First-principles data

La<sub>3</sub>GeC (#26) | r²SCAN | maximum ρλ over the transport axes: 33.3 ×10⁻¹⁶ Ω m²
IrMgLa<sub>2</sub>Ca (#123) | r²SCAN | maximum ρλ over the transport axes: 33.1 ×10⁻¹⁶ Ω m²
AuPd<sub>6</sub>Mn<sub>2</sub> (#69) | r²SCAN | maximum ρλ over the transport axes: 11.7 ×10⁻¹⁶ Ω m²
Sn<sub>2</sub>In<sub>3</sub>CoSc<sub>3</sub> (#189) | r²SCAN | maximum ρλ over the transport axes: 42.5 ×10⁻¹⁶ Ω m²
La<sub>4</sub>SrP<sub>5</sub> (#71) | r²SCAN+rVV10 | maximum ρλ over the transport axes: 42.1 ×10⁻¹⁶ Ω m²
Cu<sub>3</sub>Pt<sub>2</sub>Y (#191) | r²SCAN | maximum ρλ over the transport axes: 20.7 ×10⁻¹⁶ Ω m²
Bi<sub>2</sub>Ag<sub>9</sub>Sr (#166) | r²SCAN | maximum ρλ over the transport axes: 21.9 ×10⁻¹⁶ Ω m²
Sr5Rh2 (C2/c) | r²SCAN | maximum ρλ over the transport axes: 67.1 ×10⁻¹⁶ Ω m²
Pd5PtAu6 (Immm) | r²SCAN | maximum ρλ over the transport axes: 12.1 ×10⁻¹⁶ Ω m²
Ca3Au9Si2 (Pnnm) | r²SCAN | maximum ρλ over the transport axes: 28.2 ×10⁻¹⁶ Ω m²
LaMgPtAl (Amm2) | r²SCAN | maximum ρλ over the transport axes: 22.2 ×10⁻¹⁶ Ω m²
PdSc<sub>3</sub>Si<sub>2</sub> (#62) | r²SCAN | maximum ρλ over the transport axes: 57.6 ×10⁻¹⁶ Ω m² | transport spin polarization P<sub>t</sub>: -17 %
YPt2In (P21/m) | r²SCAN | maximum ρλ over the transport axes: 30.4 ×10⁻¹⁶ Ω m²
Pr2Re3Si5 (P4/mnc) | r²SCAN | maximum ρλ over the transport axes: 86.9 ×10⁻¹⁶ Ω m²
Bi<sub>2</sub>Sr (#11) | r²SCAN+rVV10 | maximum ρλ over the transport axes: 137 ×10⁻¹⁶ Ω m²
BiUTe (P4/nmm) | r²SCAN+rVV10 | maximum ρλ over the transport axes: 172 ×10⁻¹⁶ Ω m² | transport spin polarization P<sub>t</sub>: -73 %
InPtMg (#189) | r²SCAN | maximum ρλ over the transport axes: 17.1 ×10⁻¹⁶ Ω m²
Rh<sub>2</sub>Co<sub>3</sub>La<sub>8</sub> (#12) | r²SCAN | maximum ρλ over the transport axes: 30.1 ×10⁻¹⁶ Ω m²
YMg5Rh6 (Cmmm) | r²SCAN | maximum ρλ over the transport axes: 11.8 ×10⁻¹⁶ Ω m²
YCo5P2 (Immm) | r²SCAN | maximum ρλ over the transport axes: 22.1 ×10⁻¹⁶ Ω m²
Mo<sub>6</sub>WTa<sub>2</sub> (#12) | r²SCAN | maximum ρλ over the transport axes: 9.13 ×10⁻¹⁶ Ω m²
Rh4Zn2SnSi (P4/mmm) | r²SCAN | maximum ρλ over the transport axes: 16.7 ×10⁻¹⁶ Ω m²
cesium graphite (#191) | r²SCAN | maximum ρλ over the transport axes: 174 ×10⁻¹⁶ Ω m²
Ta<sub>2</sub>ScC<sub>3</sub> (#71) | r²SCAN | maximum ρλ over the transport axes: 16.4 ×10⁻¹⁶ Ω m²